Simulation summary

Formula  Space group  Case  observed  Method  Result
Cu2O  Pn-3m  at p = 15 GPa  Cu2O (Pn-3m) at ambient pressure: a = 4.27 Å, density 6 g/cm³ (293 to 298 K)  GGA-PBEsol  lattice constant a 4.103 Å; density 6.880 g/cm³; mean distance to the nearest neighbour 1.777 Å; shortest distance from O to its first shell of neighbours 1.777 Å; longest distance from O to its first shell of neighbours 1.777 Å; change in volume -8.858 %
NiSi3P4  I-42m  -1% (001) biaxial strain  -  r²SCAN  calculated band gap 0.44 eV